Ac5Rh2 [C2/c] by r2SCAN meta-GGA -> total magnetic moment per atom 0.00 μB/atom
RhZnGe [P4/nmm, No. 129] by r2SCAN meta-GGA -> ε″ (interband, 3 eV) 14, ε″ (interband, 5 eV) 14
manganese aluminum [Pm-3m, No. 221], -0.75% uniaxial strain along [111] by r2SCAN meta-GGA -> D(E) averaged from about 0.2 eV below to about 0.2 eV above EF 0.512 states/eV per atom, mean Fermi velocity ⟨vF⟩ 5.645 10⁵ m/s, degree of spin polarisation around EF -35.03 %, highest spin moment of any atom 3.172 Bohr magnetons; vs experiment: unstrained MnAl (τ, P4/mmm): ordered moment 1.94 μB (for Mn)
CaB5O8(OH)·H2O [P2_1/c, No. 14], Cl-on-O substitution (ClO), site 4e at 0.47 0.59 0.74, in the growth that favours it most by r²SCAN+rVV10 with HSE06 band edges -> formation energy at the VBM for charge state +1 -1.20 eV, formation energy at the VBM for charge state -1 7.89 eV
BaYPd4In2 [P-6m2] by r2SCAN meta-GGA -> ħω_p 4.74 eV, root mean square (RMS) electron velocity on the Fermi surface 6.48 ×10⁵ m/s, ρ·λ 14.9 ×10⁻¹⁶ Ω m², minimum plasma frequency 2.66 eV, maximum plasma frequency 5.49 eV, product of resistivity and electron mean free path along the most favourable axis 11.3 ×10⁻¹⁶ Ω m²
CrPd9Te2 [P4/mmm] by r2SCAN meta-GGA -> EFG tensor eigenvalue Vzz for Cr -0.64 ×10²¹ V/m², Cr quadrupolar asymmetry parameter ηQ 0.00, unsigned quadrupole coupling constant (QCC) of Cr 2.32 MHz, frequency of the uppermost Cr NQR line 1.16 MHz, EFG tensor eigenvalue Vzz for Te 4.12 ×10²¹ V/m², Te quadrupolar asymmetry parameter ηQ 0.00
Mn2Ni3Au3 [Pmmm, No. 47] by HSE06 hybrid DFT (remark: doubtful) -> ΔEf -0.28 eV per atom
Zn2SeTe [R3m] by HSE06 hybrid DFT -> calculated direct gap Eg,dir 1.534 eV; vs experiment: ZnSe0.5Te0.5 (alloy, F-43m): band gap 2.12 eV
Li2Sr3CaY2Mg10N12 [C2/m, No. 12] by r2SCAN meta-GGA -> density 3.75 g/cm³, energy relative to competing phases 32 meV atom⁻¹, cohesive energy (E_coh) 4.10 eV per atom
orthorhombic SrBi2Ta2O9 (100) on top of cubic LiF (100) by r²SCAN+rVV10 with HSE06 band edges -> valence band step from LiF to SrBi2Ta2O9 1.88 eV, conduction band step from LiF to SrBi2Ta2O9 -6.23 eV
HfTaNb6 [Amm2, No. 38], Mn-on-Ta substitution (MnTa), 25% Mn by DFT (PBEsol) -> D(E) averaged from about 0.4 eV below to about 0.4 eV above EF 1.328 states/eV per atom
NaTi2Ge2NOF18 [P1, No. 1] by G₀W₀@r²SCAN -> minimum direct gap from r²SCAN-based G₀W₀ 7.70 eV, smallest vertical gap minus band gap by single-shot GW on r2SCAN orbitals 0.02 eV
pyrochlore Sc2Si2O7 [Fd-3m] by r2SCAN meta-GGA -> ΔEf -3.37 eV per atom
ScZrPSe [R3m, No. 160] by r2SCAN meta-GGA -> unsigned quadrupole coupling constant (QCC) of Zr 0.955 MHz, frequency of the uppermost Zr NQR line 0.286 MHz, EFG tensor eigenvalue Vzz for P 0.49 ×10²¹ V/m², P quadrupolar asymmetry parameter ηQ 0.00, EFG tensor eigenvalue Vzz for Se 3.37 ×10²¹ V/m², Se quadrupolar asymmetry parameter ηQ 0.00
hexagonal Ti3Al (0001) on a tetragonal Cu2HgGeS4 (103) substrate by r²SCAN+rVV10 with HSE06 band edges (remark: this method failed a lab check: a barrier's change between two metals on one substrate) -> barrier height ΦBn 0.519 eV, barrier height ΦBp 0.564 eV
Na2PtSe2 [Cmc21], +2.4% uniaxial strain along [010] by r2SCAN meta-GGA -> volume per atom 22.8 Å³/atom